First-principles data

When Ca₂Ir₂Si₂B in C2/m is calculated with DFT-r2SCAN, the total magnetization per formula unit is 0.00 Bohr magnetons. When zircon-type TmAsO₄ is calculated with DFT-r2SCAN (remark: 4f moments left out), the magnetic moment per formula unit is 0.00 μB. When LaCu2Ga2 in P4/nmm is calculated with DFT-r2SCAN, the total magnetic moment is 0.00 μB/formula unit. When elpasolite Cs₂KCeF₆ is calculated with r2SCAN+U, the total spin moment per formula unit is 1.0 μB. When CaRhTeO₆ in P-31c is calculated with DFT-r2SCAN, the net moment per formula unit is 1.00 μB. When Ba₂ScAsO₆ in Fm-3m is calculated with DFT-r2SCAN, the total magnetic moment is 0.00 μB per formula unit. We ran r2SCAN+rVV10 on tetragonal AgI and found that its total magnetization per formula unit is 0.00 Bohr magnetons. When PtTi₅O₁₂ in P-42₁m is calculated with r2SCAN+U, the magnetic moment per formula unit is 0.00 μB. When LiCuIn₂Te₄ in Pc is calculated with r2SCAN+rVV10, the total spin moment is 0.00 μB per formula unit. When MnCoB₂ in Pmc2₁ is calculated with DFT-r2SCAN, the total magnetic moment is 2.30 μB/formula unit. We ran DFT-HSE06 on Co₄InNi in P-6m2 (remark: another spin order may be lower) and found that its magnetic moment is 9.43 μB per formula unit. We ran DFT-HSE06 on NbTa₂Fe₃ in P4/mmm and found that its net moment per formula unit is 3.77 μB. When K₂MnAlO₄ in I-4 is calculated with r2SCAN+U, the net moment per formula unit is 0.00 μB. When SrMo₃Te₃ in P6₃/m is calculated with r2SCAN+rVV10, the net magnetic moment is 0.00 μB per formula unit. We ran DFT-r2SCAN on TlBiHf₂(BO₃)₄ in R-3 and found that its total moment μ_tot is 0.00 μB per formula unit. We ran vdW-DF2 on La₆MnZnN₂ in I4/mmm (remark: another spin order may be lower) and found that its net magnetic moment is 3.29 μB/formula unit. When ZrIrCuSn in F-43m is calculated with DFT-r2SCAN, the total magnetic moment is 0.00 μB/formula unit. When spinel GeNi₂O₄ is calculated with DFT-PBE (remark: other calculations of this phase find no net moment), the magnetic moment is 4.00 μB per formula unit. We ran DFT-r2SCAN on Na₆Ru₃O₁₀ in P1 and found that its total magnetic moment is 0.00 μB/formula unit. We ran DFT-r2SCAN on Sr₂TeO₅ in I-4 and found that its total magnetic moment is 0.00 μB per formula unit. We ran SCAN on ZnCuAl₄O₈ in F-43m (remark: another spin order may be lower) and found that its total magnetic moment per formula unit is 1.00 μB. We ran HSE06+D3 on YSbBr₆ in C2 and found that its net magnetic moment is 0.00 μB per formula unit. We ran DFT-r2SCAN on MnOsF6 in R-3 and found that its total magnetic moment is 3.00 μB per formula unit. When Ba₂LaAlO₅ in Pbcm is calculated with DFT-HSE06, the net moment is 0.00 μB/formula unit.